Simulation summary

[r2SCAN + spin-orbit coupling] Au2CaGeSe4 [I222], mobile electrons: highest power factor over relaxation time (300 K) = 5.4 ×10¹⁰ W/(m K² s), highest power factor over relaxation time (600 K) = 14 ×10¹⁰ W/(m K² s), highest power factor over relaxation time (900 K) = 25 ×10¹⁰ W/(m K² s)
[r2SCAN + spin-orbit coupling] BiMgCa2Sb [Cmc21], p-type conduction (remark: The undoped crystal's own electrons and holes change the coefficient by 10 μV/K or more up to 10¹⁹ per cm³ at 600 K and up to 10¹⁹ at 900 K, and the second set's often at heavier doping and lower temperature too. Those values hang on the gap, and on giving electrons and holes the same relaxation time. r2SCAN usually makes a gap too narrow. HSE06 gives these bands a gap of 0.35 eV): highest power factor over relaxation time (with a coefficient of at least 100 microvolt per K, 300 K) = 2.0 ×10¹⁰ W/(m K² s), highest power factor over relaxation time (with a coefficient of at least 100 microvolt per K, 600 K) = 7.2 ×10¹⁰ W/(m K² s)
[HSE06 + spin-orbit coupling] Li2SiO3 [Cmc21], mobile electrons: highest power factor over relaxation time (300 K) = 3.1 ×10¹⁰ W/(m K² s), highest power factor over relaxation time (600 K) = 8.6 ×10¹⁰ W/(m K² s), highest power factor over relaxation time (900 K) = 16 ×10¹⁰ W/(m K² s)
[HSE06 + spin-orbit coupling] ZrSn2O6 [P-31m], electrons: highest power factor over relaxation time (300 K) = 17 ×10¹⁰ W/(m K² s), highest power factor over relaxation time (600 K) = 42 ×10¹⁰ W/(m K² s), highest power factor over relaxation time (900 K) = 65 ×10¹⁰ W/(m K² s)
[r2SCAN + spin-orbit coupling] Cs2Pt3Se4 [Fmmm], electrons: highest power factor over relaxation time (300 K) = 22 ×10¹⁰ W/(m K² s), highest power factor over relaxation time (600 K) = 35 ×10¹⁰ W/(m K² s), highest power factor over relaxation time (900 K) = 38 ×10¹⁰ W/(m K² s)
[HSE06] SnTb2S5 [Pbam], mobile electrons: highest power factor over relaxation time (with a coefficient of at least 100 microvolt per K, 300 K) = 2.3 ×10¹⁰ W/(m K² s), highest power factor over relaxation time (with a coefficient of at least 100 microvolt per K, 600 K) = 9.6 ×10¹⁰ W/(m K² s), highest power factor over relaxation time (with a coefficient of at least 100 microvolt per K, 900 K) = 22 ×10¹⁰ W/(m K² s)
[r2SCAN + spin-orbit coupling] irarsite (IrAsS) [P213], p-type conduction: highest power factor over relaxation time (with a coefficient of at least 100 microvolt per K, 300 K) = 19 ×10¹⁰ W/(m K² s)
[HSE06 + spin-orbit coupling] Ca2NF [Fd-3m], electrons: highest power factor over relaxation time (with a coefficient of at least 100 microvolt per K, 900 K) = 14 ×10¹⁰ W/(m K² s)
[r2SCAN + spin-orbit coupling] PdSe2 [C2/c], electrons (remark: The undoped crystal's own electrons and holes change the coefficient by 10 μV/K or more up to 10¹⁹ per cm³ at 300 K, up to 10²⁰ at 600 K and up to 10²⁰ at 900 K, and the second set's often at heavier doping and lower temperature too. Those values hang on the gap, and on giving electrons and holes the same relaxation time. r2SCAN usually makes a gap too narrow. HSE06 gives these bands a gap of 0.71 eV): highest power factor over relaxation time (300 K) = 20 ×10¹⁰ W/(m K² s), highest power factor over relaxation time (600 K) = 48 ×10¹⁰ W/(m K² s), highest power factor over relaxation time (900 K) = 72 ×10¹⁰ W/(m K² s)
[r2SCAN + spin-orbit coupling] SnCaSiO5 [C2/c], mobile electrons: highest power factor over relaxation time (300 K) = 2.7 ×10¹⁰ W/(m K² s), highest power factor over relaxation time (600 K) = 7.5 ×10¹⁰ W/(m K² s), highest power factor over relaxation time (900 K) = 13 ×10¹⁰ W/(m K² s)
[r2SCAN + spin-orbit coupling] RhLaCa3O6 [R-3c], p-type conduction: highest power factor over relaxation time (300 K) = 13 ×10¹⁰ W/(m K² s), highest power factor over relaxation time (600 K) = 17 ×10¹⁰ W/(m K² s), highest power factor over relaxation time (900 K) = 19 ×10¹⁰ W/(m K² s)
[r2SCAN + spin-orbit coupling] Bi2Ca2Ba [P-3m1], mobile electrons (remark: The undoped crystal's own electrons and holes change the coefficient by 10 μV/K or more up to 10¹⁸ per cm³ at 900 K, and the second set's often at heavier doping and lower temperature too. Those values hang on the gap, and on giving electrons and holes the same relaxation time. r2SCAN usually makes a gap too narrow. HSE06 gives these bands a gap of 1.18 eV): highest power factor over relaxation time (300 K) = 13 ×10¹⁰ W/(m K² s), highest power factor over relaxation time (600 K) = 33 ×10¹⁰ W/(m K² s), highest power factor over relaxation time (900 K) = 50 ×10¹⁰ W/(m K² s)
[r2SCAN + spin-orbit coupling] wurtzite CuH, mobile electrons (remark: The undoped crystal's own electrons and holes change the coefficient by 10 μV/K or more up to 10¹⁸ per cm³ at 600 K and up to 10¹⁹ at 900 K, and the second set's often at heavier doping and lower temperature too. Those values hang on the gap, and on giving electrons and holes the same relaxation time. r2SCAN usually makes a gap too narrow. HSE06 gives these bands a gap of 1.46 eV): highest power factor over relaxation time (300 K) = 11 ×10¹⁰ W/(m K² s), highest power factor over relaxation time (600 K) = 29 ×10¹⁰ W/(m K² s), highest power factor over relaxation time (900 K) = 51 ×10¹⁰ W/(m K² s)
[r2SCAN + spin-orbit coupling] TaZnO3 [P-1], mobile electrons: highest power factor over relaxation time (300 K) = 11 ×10¹⁰ W/(m K² s), highest power factor over relaxation time (600 K) = 29 ×10¹⁰ W/(m K² s), highest power factor over relaxation time (900 K) = 50 ×10¹⁰ W/(m K² s)
[HSE06 + spin-orbit coupling] BiAsSe3 [P21/m], holes: highest power factor over relaxation time (with a coefficient of at least 100 microvolt per K, 300 K) = 4.9 ×10¹⁰ W/(m K² s)
[HSE06 + spin-orbit coupling] Ag3AsO4 [R3c], mobile electrons: highest power factor over relaxation time (300 K) = 2.5 ×10¹⁰ W/(m K² s), highest power factor over relaxation time (600 K) = 7.0 ×10¹⁰ W/(m K² s), highest power factor over relaxation time (900 K) = 13 ×10¹⁰ W/(m K² s)
[r2SCAN + spin-orbit coupling] Cu2C3N3H3I2 [Cmc21], electrons (remark: The undoped crystal's own electrons and holes change the coefficient by 10 μV/K or more up to 10¹⁹ per cm³ at 900 K, and the second set's often at heavier doping and lower temperature too. Those values, of which some even have their sign reversed, hang on the gap, and on giving electrons and holes the same relaxation time. r2SCAN usually makes a gap too narrow. HSE06 gives these bands a gap of 2.00 eV): highest power factor over relaxation time (300 K) = 6.9 ×10¹⁰ W/(m K² s), highest power factor over relaxation time (600 K) = 9.4 ×10¹⁰ W/(m K² s), highest power factor over relaxation time (900 K) = 9.4 ×10¹⁰ W/(m K² s)
[r2SCAN + spin-orbit coupling] CdO [R3m], electrons (remark: The undoped crystal's own electrons and holes change the coefficient by 10 μV/K or more up to 10¹⁸ per cm³ at 300 K, up to 10¹⁸ at 600 K and up to 10¹⁹ at 900 K, and the second set's often at heavier doping and lower temperature too. Those values hang on the gap, and on giving electrons and holes the same relaxation time. r2SCAN usually makes a gap too narrow. HSE06 gives these bands a gap of 1.05 eV): highest power factor over relaxation time (with a coefficient of at least 100 microvolt per K, 600 K) = 2.5 ×10¹⁰ W/(m K² s), highest power factor over relaxation time (with a coefficient of at least 100 microvolt per K, 900 K) = 5.0 ×10¹⁰ W/(m K² s)
[r2SCAN + spin-orbit coupling] Sn4GeSe5 [I4], holes (remark: The undoped crystal's own electrons and holes change the coefficient by 10 μV/K or more up to 10¹⁹ per cm³ at 600 K and up to 10²⁰ at 900 K, and the second set's often at heavier doping and lower temperature too. Those values hang on the gap, and on giving electrons and holes the same relaxation time. r2SCAN usually makes a gap too narrow. HSE06 gives these bands a gap of 0.34 eV): highest power factor over relaxation time (300 K) = 24 ×10¹⁰ W/(m K² s), highest power factor over relaxation time (600 K) = 68 ×10¹⁰ W/(m K² s), highest power factor over relaxation time (900 K) = 110 ×10¹⁰ W/(m K² s)
[HSE06 + spin-orbit coupling] Ag2BaGeTe3S [P1], mobile electrons: highest power factor over relaxation time (with a coefficient of at least 100 microvolt per K, 300 K) = 2.5 ×10¹⁰ W/(m K² s), highest power factor over relaxation time (with a coefficient of at least 100 microvolt per K, 600 K) = 6.8 ×10¹⁰ W/(m K² s), highest power factor over relaxation time (with a coefficient of at least 100 microvolt per K, 900 K) = 16 ×10¹⁰ W/(m K² s)
[HSE06 + spin-orbit coupling] HfIn3F7 [Cm], p-type conduction: highest power factor over relaxation time (300 K) = 18 ×10¹⁰ W/(m K² s), highest power factor over relaxation time (600 K) = 30 ×10¹⁰ W/(m K² s), highest power factor over relaxation time (900 K) = 38 ×10¹⁰ W/(m K² s)
[HSE06 + spin-orbit coupling] MgHgSi2As4 [I-4], electrons: highest power factor over relaxation time (with a coefficient of at least 100 microvolt per K, 300 K) = 2.1 ×10¹⁰ W/(m K² s), highest power factor over relaxation time (with a coefficient of at least 100 microvolt per K, 600 K) = 15 ×10¹⁰ W/(m K² s), highest power factor over relaxation time (with a coefficient of at least 100 microvolt per K, 900 K) = 41 ×10¹⁰ W/(m K² s)
[HSE06 + spin-orbit coupling] GaGeAsS [P3m1], mobile electrons: highest power factor over relaxation time (with a coefficient of at least 100 microvolt per K, 300 K) = 26 ×10¹⁰ W/(m K² s)
[HSE06 + spin-orbit coupling] AlHg2AgSe4 [I-42m], p-type conduction: highest power factor over relaxation time (300 K) = 14 ×10¹⁰ W/(m K² s), highest power factor over relaxation time (600 K) = 37 ×10¹⁰ W/(m K² s), highest power factor over relaxation time (900 K) = 53 ×10¹⁰ W/(m K² s)